Simulation summary

Formula, Symmetry, Method, Result
Cl1 Hg1 K1 O1, "Pmma, #51", r²SCAN+rVV10, unit-cell volume (16 atoms) 421.8 Å³
intermetallic W4Rh, "I4/m, #87", DFT (r2SCAN), unit-cell volume (10 atoms) 156.0 Å³
zinc-blende cadmium selenide, -, Stillinger-Weber (force field), unit-cell volume 221.4 Å³; number of atoms in the cell 8
yttrium aluminum gallium oxide (Y4AlGa3O12), "P-1, #2", MACE-MPA-0+D3(BJ) (machine-learned potential), unit-cell volume 219.2 Å³; number of formula units Z 1; volume per atom 10.96 Å³